DFT results

Compound	Symmetry	Case	Method	Orientation-averaged phonon thermal conductivity at 300 K from the Boltzmann transport equation using r²SCAN and a modified mass for one element [W/m·K]	Maximum directional κ$_{L}$ at 300 K from the r2SCAN phonon Boltzmann transport equation with one element's mass modified [W/m·K]	Lattice thermal conductivity along the least conductive direction at 300 K (BTE, r2SCAN, one element's atomic mass modified) [W/m·K]	Ratio of maximum to minimum directional lattice thermal conductivity at 300 K from the Boltzmann transport equation with r2SCAN and an altered atomic mass for one element	Direction-averaged κ$_{L}$ at 300 K without isotope scattering (r2SCAN phonon BTE, modified atomic mass for one element) [W/m·K]	Mean relative phonon linewidth at 300 K (BTE, r2SCAN, one element's mass changed) [%]
Al$_{2}$CS	P$\bar{3}$m1, No. 164	temperature: 300, mass of: C, mass: 72.6	Boltzmann equation in r2SCAN+rVV10, with C's mass set to 72.6	47.34	69.40	3.23	21.51	47.79	0.53